Computed values

Sr$_{3}$Ag$_{2}$Au$_{4}$ in C2/m was studied in r2SCAN meta-GGA, where its E$_{hull}$ equals 8 meV/atom, its E$_{coh}$ equals 3.40 eV atom⁻¹, its density of states at the Fermi energy equals 0.31 per eV per atom, its γ$_{band}$ equals 6.57 mJ/(mol K²), its density equals 9.19 g cm⁻³ and its SOC-corrected formation energy equals -0.634 eV atom⁻¹. Mg$_{5}$Zn$_{4}$ in P6$_{3}$/mcm was studied in r2SCAN meta-GGA, where its E$_{hull}$ equals 85 meV/atom, its E$_{coh}$ equals 1.63 eV atom⁻¹, its density of states at the Fermi energy equals 0.33 per eV per atom, its γ$_{band}$ equals 6.93 mJ/(mol K²) and its density equals 3.87 g cm⁻³. AgSn$_{3}$Se$_{4}$ in I4/mmm was studied in r²SCAN+rVV10, where its E$_{hull}$ equals 40 meV/atom, its E$_{coh}$ equals 3.42 eV atom⁻¹, its density of states at the Fermi energy equals 0.35 per eV per atom, its γ$_{band}$ equals 6.64 mJ/(mol K²), its density equals 6.55 g cm⁻³ and its SOC-corrected formation energy equals -0.369 eV atom⁻¹. BeO in F$\bar{4}$3m was studied in r2SCAN meta-GGA, where its S$_{vib}$(50 K) equals 0.0 J/(mol K), its S$_{vib}$(100 K) equals 0.8 J/(mol K), its S$_{vib}$(200 K) equals 5.6 J/(mol K), its S$_{vib}$(298 K) equals 13.4 J/(mol K), its S$_{vib}$(600 K) equals 36.8 J/(mol K) and its S$_{vib}$(1000 K) equals 59.4 J/(mol K). In experiments on BeO (bromellite, P63mc), the standard entropy is 13.77 J/(mol K) (298 K). AlN in F$\bar{4}$3m was studied in r2SCAN meta-GGA, where its linear CTE α$_{avg}$ (300 K) equals 2.943 ppm/°C, its macroscopic Grüneisen parameter at 300 K equals 0.794, its Cp (300 K) equals 29.72 J/(mol K) and its S(298.15 K) equals 19.350 J/(mol K). Measurements on AlN (hexagonal, P63mc) find a standard entropy of 20.14 J/(mol K) (298 K). Measurements on AlN (wurtzite, P63mc) find a linear thermal expansion coefficient of 4.4 10⁻⁶/K (ceramic, 298 to 673 K) and a heat capacity of 30.6 J/(mol K) (300 K). RuPt$_{6}$Zn in P4/mmm was studied in r2SCAN meta-GGA, where its E$_{hull}$ equals 29 meV/atom, its E$_{coh}$ equals 5.41 eV atom⁻¹, its density of states at the Fermi energy equals 0.79 per eV per atom, its γ$_{band}$ equals 14.88 mJ/(mol K²), its density equals 18.54 g cm⁻³ and its SOC-corrected formation energy equals -0.164 eV atom⁻¹. Within r2SCAN meta-GGA, La2Pd4Sn3Ge in P-4m2 is found to have an E$_{hull}$ of 24 meV/atom, an E$_{coh}$ of 4.64 eV atom⁻¹, a density of states at the Fermi energy of 0.54 per eV per atom, a γ$_{band}$ of 12.8 mJ/(mol K²), a density of 8.53 g cm⁻³ and a SOC-corrected formation energy of -0.841 eV atom⁻¹. Within r2SCAN meta-GGA, CrMn$_{2}$Pt in P4/mmm is found to have an E$_{hull}$ of 0.0 meV/atom, an E$_{coh}$ of 4.37 eV atom⁻¹, a density of states at the Fermi energy of 0.34 per eV per atom, a γ$_{band}$ of 3.20 mJ/(mol K²), a density of 10.3 g cm⁻³ and a SOC-corrected formation energy of -0.463 eV atom⁻¹. Mn$_{5}$B$_{3}$ in I4/mcm was studied in r2SCAN meta-GGA, where its E$_{hull}$ equals 42 meV/atom, its E$_{coh}$ equals 4.65 eV atom⁻¹, its density of states at the Fermi energy equals 0.39 per eV per atom, its γ$_{band}$ equals 7.36 mJ/(mol K²) and its density equals 7.00 g cm⁻³. TaNiB in P$\bar{6}$2m was studied in PBEsol+DMFT at 600 K with a fixed double counting, where its DMFT magnetic-ion character of the band-edge states (lesser of the two edge values, 0 if there is no gap or a broad band defines it) equals 0.00 % and its electronic heat capacity coefficient by DMFT equals 1.8 mJ/(mol K²). C$_{4}$H$_{13}$NO$_{6}$P$_{2}$Zn in P$\bar{1}$ was studied in r²SCAN+rVV10, where its S$_{vib}$(50 K) equals 30 J/(mol K), its S$_{vib}$(100 K) equals 89 J/(mol K), its S$_{vib}$(200 K) equals 200 J/(mol K), its S$_{vib}$(298 K) equals 297 J/(mol K), its S$_{vib}$(600 K) equals 543 J/(mol K) and its S$_{vib}$(1000 K) equals 786 J/(mol K). Within PBEsol+DMFT, LiP$_{2}$VS$_{6}$ in P2/c (remark: not the ground state) is found to have a γ$_{el}$ of 72.15 mJ/(mol K²). Zr$_{5}$Ga$_{2}$Se$_{2}$ in Cmce was studied in r2SCAN meta-GGA, where its E$_{hull}$ equals 7 meV/atom, its E$_{coh}$ equals 5.38 eV atom⁻¹, its density of states at the Fermi energy equals 0.35 per eV per atom, its γ$_{band}$ equals 7.47 mJ/(mol K²) and its density equals 7.07 g cm⁻³. TiRu$_{2}$Ni in P4/mmm was studied in PBEsol+DMFT, where its γ$_{el}$ equals 11.996 mJ/(mol K²). Within PBEsol+DMFT, Sc$_{6}$NiRu$_{2}$Ir$_{3}$ in C2/m is found to have a γ$_{el}$ of 8.41 mJ/(mol K²). Within a learned potential, quasi-harmonic to first order, at constant pressure, without any electrons' part, on a structure that the potential relaxed and DFT didn't, MgReN3 in Cc is found to have a constant-pressure heat capacity at 300 K from a machine-learning potential of 88.5 J/(mol K). Within r2SCAN meta-GGA, Cu12As4S13 in I-43m is found to have an E$_{hull}$ of 15 meV/atom, an E$_{coh}$ of 3.62 eV atom⁻¹, a density of states at the Fermi energy of 0.60 per eV per atom, a γ$_{band}$ of 40.9 mJ/(mol K²) and a density of 4.70 g cm⁻³. Experiment gives it a density of 4.642 g/cm³ (tetrahedrite, 298 K, X-ray diffraction). YCuGe in P6$_{3}$/mmc was studied in r2SCAN meta-GGA, where its E$_{hull}$ equals 0.0 meV/atom, its E$_{coh}$ equals 4.73 eV atom⁻¹, its density of states at the Fermi energy equals 0.31 per eV per atom, its γ$_{band}$ equals 2.19 mJ/(mol K²) and its density equals 6.51 g cm⁻³. Within r2SCAN meta-GGA, Nb10Ge6B in P-31m is found to have an E$_{hull}$ of 0.0 meV/atom, an E$_{coh}$ of 6.13 eV atom⁻¹, a density of states at the Fermi energy of 0.40 per eV per atom, a γ$_{band}$ of 16.1 mJ/(mol K²) and a density of 8.37 g cm⁻³. Ba$_{3}$ScPu$_{2}$O$_{9}$ in P$\bar{3}$m1 was studied in r2SCAN meta-GGA, where its E$_{hull}$ equals 20 meV/atom, its E$_{coh}$ equals 6.16 eV atom⁻¹, its density of states at the Fermi energy equals 0.74 per eV per atom, its γ$_{band}$ equals 26.4 mJ/(mol K²), its density equals 7.65 g cm⁻³ and its SOC-corrected formation energy equals -3.386 eV atom⁻¹. Within r2SCAN meta-GGA, SrCdOS in P6$_{3}$mc is found to have a C$_{v}$(50 K) of 29.2 J/(mol K), a C$_{v}$(100 K) of 55.6 J/(mol K), a C$_{v}$(200 K) of 81.2 J/(mol K), a C$_{v}$(298 K) of 90.0 J/(mol K), a C$_{v}$(600 K) of 97.2 J/(mol K) and a C$_{v}$(1000 K) of 98.8 J/(mol K). Cs$_{2}$PaCl$_{6}$ in Fm$\bar{3}$m was studied in r²SCAN+rVV10, where its C$_{v}$(50 K) equals 119.7 J/(mol K), its C$_{v}$(100 K) equals 171.9 J/(mol K), its C$_{v}$(200 K) equals 206.1 J/(mol K), its C$_{v}$(298 K) equals 215.1 J/(mol K), its C$_{v}$(600 K) equals 222.3 J/(mol K) and its C$_{v}$(1000 K) equals 223.2 J/(mol K). Within r2SCAN meta-GGA, NbFeB in Pmma is found to have an E$_{hull}$ of 80 meV/atom, an E$_{coh}$ of 6.25 eV atom⁻¹, a density of states at the Fermi energy of 0.45 per eV per atom, a γ$_{band}$ of 3.18 mJ/(mol K²) and a density of 7.92 g cm⁻³. Within r2SCAN meta-GGA, BaAlH$_{5}$ in Pna2$_{1}$ is found to have a S$_{vib}$(50 K) of 11.9 J/(mol K), a S$_{vib}$(100 K) of 30.8 J/(mol K), a S$_{vib}$(200 K) of 63.0 J/(mol K), a S$_{vib}$(298 K) of 89.6 J/(mol K), a S$_{vib}$(600 K) of 161.7 J/(mol K) and a S$_{vib}$(1000 K) of 233.8 J/(mol K). Within r2SCAN meta-GGA, CaZnSi2N4 in I-4 is found to have a C$_{v}$(50 K) of 15.2 J/(mol K), a C$_{v}$(100 K) of 44.8 J/(mol K), a C$_{v}$(200 K) of 95.2 J/(mol K), a C$_{v}$(298 K) of 129.6 J/(mol K), a C$_{v}$(600 K) of 174.4 J/(mol K) and a C$_{v}$(1000 K) of 189.6 J/(mol K). Y8SiBi5 in I-4 was studied in r²SCAN+rVV10, where its E$_{hull}$ equals 59 meV/atom, its E$_{coh}$ equals 4.67 eV atom⁻¹, its density of states at the Fermi energy equals 0.48 per eV per atom, its γ$_{band}$ equals 16.0 mJ/(mol K²), its density equals 7.45 g cm⁻³ and its SOC-corrected formation energy equals -0.916 eV atom⁻¹. Au$_{3}$In$_{2}$:Pb (2 Pb_In per 8 In sites) was studied in r2SCAN meta-GGA, where its ΔV/V on formation from the elements equals 1.70 %, its formation enthalpy equals -0.1681 eV/atom and its decomposition energy (compound minus competing phases) equals 0.0103 eV/atom. Within PBEsol+DMFT, TaCo$_{2}$ in Fd$\bar{3}$m is found to have a γ$_{el}$ of 17.769 mJ/(mol K²). Cs$_{3}$AlO$_{3}$ in P2$_{1}$/c was studied in r2SCAN meta-GGA, where its C$_{v}$(50 K) equals 67.2 J/(mol K), its C$_{v}$(100 K) equals 98.7 J/(mol K), its C$_{v}$(200 K) equals 130.9 J/(mol K), its C$_{v}$(298 K) equals 147.7 J/(mol K), its C$_{v}$(600 K) equals 165.9 J/(mol K) and its C$_{v}$(1000 K) equals 171.5 J/(mol K). Within r2SCAN meta-GGA, La$_{2}$Ni$_{9}$Zn in Cmmm is found to have an E$_{hull}$ of 6 meV/atom, an E$_{coh}$ of 4.53 eV atom⁻¹, a density of states at the Fermi energy of 0.71 per eV per atom, a γ$_{band}$ of 20.2 mJ/(mol K²) and a density of 8.47 g cm⁻³. Within r²SCAN+rVV10, Ag$_{2}$SnBi in Pbcm is found to have an E$_{hull}$ of 97 meV/atom, an E$_{coh}$ of 2.99 eV atom⁻¹, a density of states at the Fermi energy of 0.35 per eV per atom, a γ$_{band}$ of 3.28 mJ/(mol K²), a density of 9.43 g cm⁻³ and a SOC-corrected formation energy of 0.102 eV atom⁻¹. Within r2SCAN meta-GGA, MgCoIn$_{4}$ in I4/mcm is found to have an E$_{hull}$ of 71 meV/atom, an E$_{coh}$ of 2.67 eV atom⁻¹, a density of states at the Fermi energy of 0.50 per eV per atom, a γ$_{band}$ of 7.14 mJ/(mol K²) and a density of 7.05 g cm⁻³.